Ag 3d5/2 in BaAgSeF [No. 129] was studied in HSE06, where its E_B referred to the valence-band maximum (VBM) equals 365.45 eV.
O 1s in Mo2O3 [No. 167] (reference: IrO2, in space group 136) was studied in r2SCAN, where its E_B referred to the valence-band maximum (VBM) equals 530.68 eV, its XPS binding energy shift equals 0.68 eV, its initial-state CLS equals -0.28 eV and its final-state contribution to the CLS equals 0.96 eV.
Al 2p in GaAlSb2 [No. 115] (reference: aluminium, in space group 225) was studied in r2SCAN, where its E_B referred to the valence-band maximum (VBM) equals 72.90 eV, its XPS binding energy shift equals 0.20 eV, its initial-state CLS equals -0.14 eV and its final-state contribution to the CLS equals 0.34 eV.
V 2p in B-V2O5 (reference: vanadium, in space group 229) was studied in r2SCAN, where its E_B referred to the valence-band maximum (VBM) equals 514.67 eV, its XPS binding energy shift equals 2.57 eV, its initial-state CLS equals 1.30 eV and its final-state contribution to the CLS equals 1.27 eV.
Within r2SCAN, Ga 2p in luzonite-type InGa3P4 (reference: gallium, in space group 64) is found to have an E_B referred to the valence-band maximum (VBM) of 1116.52 eV, a XPS binding energy shift of 0.12 eV, an initial-state CLS of -0.54 eV and a final-state contribution to the CLS of 0.67 eV.
Within r2SCAN, Sr 3d in Sr3Cu3(PO4)4 [No. 14] (reference: strontium, in space group 225) is found to have an E_B referred to the valence-band maximum (VBM) of 132.15 eV, a XPS binding energy shift of -2.05 eV, an initial-state CLS of -4.18 eV and a final-state contribution to the CLS of 2.13 eV.
Zn 2p in cubic spinel ZnGa2O4 (reference: zinc, in space group 194) was studied in r2SCAN, where its E_B referred to the valence-band maximum (VBM) equals 1019.34 eV, its XPS binding energy shift equals -2.46 eV, its initial-state CLS equals -4.65 eV and its final-state contribution to the CLS equals 2.19 eV.
Within r2SCAN, Sc 2p in Sr2ScAlS5 [No. 36] (reference: scandium, in space group 194) is found to have an E_B referred to the valence-band maximum (VBM) of 399.32 eV, a XPS binding energy shift of 1.02 eV, an initial-state CLS of -0.50 eV and a final-state contribution to the CLS of 1.52 eV.
Within r2SCAN, Ba 3d in Ba2H3Br [No. 164] (reference: barium, in space group 229) is found to have an E_B referred to the valence-band maximum (VBM) of 780.04 eV, a XPS binding energy shift of -0.46 eV, an initial-state CLS of -2.07 eV and a final-state contribution to the CLS of 1.60 eV.
B 1s in Al7BN8 [No. 8] (reference: ZrB2, in space group 191) was studied in r2SCAN, where its E_B referred to the valence-band maximum (VBM) equals 189.30 eV, its XPS binding energy shift equals 1.40 eV, its initial-state CLS equals -0.08 eV and its final-state contribution to the CLS equals 1.49 eV.
Within r2SCAN, the Zn 2p core level of Zn4B6O12S [I-43m] (reference: zinc, in space group 194) is found to have an E_B referred to the valence-band maximum (VBM) of 1019.70 eV, a XPS binding energy shift of -2.10 eV, an initial-state CLS of -4.32 eV and a final-state contribution to the CLS of 2.23 eV.